Formula	Space group	Functional	Result
hexagonal InCu4Mn	P63mc	r²SCAN+SOC	MAE density -0.032 MJ/m³; MAE -0.017 meV per magnetic atom; spin contribution to the magnetization 0.61 T
orthorhombic Mn2SO5H2	Pnma	r²SCAN+SOC	MAE density 0.15 MJ/m³; MAE 0.051 meV per magnetic atom
orthorhombic SnCrAgSe4	Imma	r²SCAN+SOC	MAE density 0.080 MJ/m³; MAE 0.083 meV per magnetic atom
tetragonal Pt4NiFe4	I4/mmm	r²SCAN+SOC	MAE density -5.86 MJ/m³; MAE -0.90 meV per magnetic atom; spin contribution to the magnetization 1.41 T
cubic InCo6La12	Im-3	r²SCAN+SOC	MAE density 0.073 MJ/m³; MAE 0.040 meV per magnetic atom
MnAu4Al2	I4/mmm	r²SCAN+SOC	MAE density -2.32 MJ/m³; MAE -1.8 meV per magnetic atom
Ti2FeCoPt2Al2	P-4m2	r²SCAN+SOC	MAE density 0.94 MJ/m³; MAE 0.33 meV per magnetic atom
tetragonal Zn5Au2Mn	I4/mmm	r²SCAN+SOC	MAE density 0.32 MJ/m³; MAE 0.24 meV per magnetic atom
Sr3Fe2MoO9	P-3m1	r²SCAN+SOC	MAE density 0.031 MJ/m³
tetragonal In5FeLa	P4/mmm	r²SCAN+SOC	MAE density -0.78 MJ/m³; MAE -0.83 meV per magnetic atom
tetragonal MnCuTe2	P-4m2	r²SCAN+SOC	MAE density -1.17 MJ/m³; MAE -0.80 meV per magnetic atom; spin contribution to the magnetization 0.43 T
TiAl3-type Pd3V	-	r²SCAN+SOC	MAE density 0.37 MJ/m³; MAE 0.14 meV per magnetic atom
Li2MnCl5	Cm	r²SCAN+SOC	MAE density 0.31 MJ/m³; MAE 0.36 meV per magnetic atom
monoclinic Pt2Rh5Co2	C2/m	r²SCAN+SOC	MAE density 2.30 MJ/m³; MAE 0.88 meV per magnetic atom; μ₀H_K 7.9 T; magnetic hardness parameter √(K/(μ₀M_s²)) 2.32; theoretical (BH)_max 106 kJ/m³; spin contribution to the magnetization 0.73 T
orthorhombic FeMo5V6	Immm	r²SCAN+SOC	MAE density 0.069 MJ/m³; MAE 0.072 meV per magnetic atom
orthorhombic Ir3Rh3Cr2	Pmmm	r²SCAN+SOC	MAE density 1.54 MJ/m³; MAE 0.53 meV per magnetic atom; μ₀H_K 13 T; magnetic hardness parameter √(K/(μ₀M_s²)) 4.57; theoretical (BH)_max 19 kJ/m³; spin contribution to the magnetization 0.31 T